We ran r2SCAN+U on La4Mo3O12 (P-1) and found that its formation energy is -3.01 eV per atom.